Calculated properties

| formula | space group | functional | result |
|---|---|---|---|
| Li7Nb8O24 | P1 | r2SCAN shifted to the HSE06 gap | theoretical offset of the absorption onset above the band gap 0.09 eV; direct optical absorption onset E_onset at 10 μm⁻¹ 5.30 eV; coefficient of direct absorption for 589 nm light 0.00 per μm; ideal solar cell efficiency for a 0.5 μm thick absorber with direct absorption only 16.8 % |
| InCdBiBr5Cl | P1 | r2SCAN meta-GGA | theoretical E_g 2.77 eV |